Q: What does r²SCAN+U give for RbIn$_2$NpBr$_6$ in R3, rhombohedral?
A: The formation energy is -1.47 eV atom⁻¹.

Task: estimate the LAK result for Ba2CuCd4Al3 in P-4m2 (remark: doubtful: it includes the strain energy of another functional's geometry).
Answer: formation energy -0.12 eV atom⁻¹

Task: estimate the r²SCAN+rVV10 result for CaMnTiN3 in C2/m.
Answer: formation energy -1.36 eV atom⁻¹

Q: What does vdW-DF2 give for HgTa$_2$O$_6$ in P4$_2$/mnm, tetragonal (remark: doubtful: it includes the strain energy of another functional's geometry)?
A: The formation energy is -2.54 eV atom⁻¹.

Q: What does HSE06 give for Y$_3$Co$_2$Zn in P4/mmm, tetragonal (remark: doubtful)?
A: The formation energy is -0.39 eV atom⁻¹.

Task: estimate the r²SCAN+U result for Fr$_2$PuO$_5$ in P4/mmm, tetragonal.
Answer: formation energy -2.01 eV atom⁻¹

Q: What does r²SCAN give for BaPtSn4 in Cmcm?
A: The formation energy is -0.52 eV atom⁻¹.

Task: estimate the r²SCAN result for Ca2MnRh4Ge3 in P-4m2.
Answer: formation energy -0.76 eV atom⁻¹

Task: estimate the HSE06 result for KRbLaYTe$_3$S in Pm, monoclinic.
Answer: formation energy -1.75 eV atom⁻¹

Q: What does r²SCAN give for Sc$_2$ZrRu in Immm, orthorhombic?
A: The formation energy is -0.35 eV atom⁻¹.

Task: estimate the r²SCAN+rVV10 result for La$_3$GaP$_4$ in Pnma, orthorhombic.
Answer: formation energy -1.41 eV atom⁻¹

Task: estimate the r²SCAN+U result for monoclinic sodium cobalt silicate.
Answer: formation energy -2.29 eV atom⁻¹